crystal; space group; method; result
trigonal ZrTiNbN₃; No. 149; DFT (PBEsol); "unit cell volume (Z = 2) 129.9 Å³; volume per atom 10.83 Å³"
orthorhombic In₅As₃S₃; No. 25; HSE12; "cell volume V (Z = 1) 314.7 Å³; volume per atom 28.61 Å³"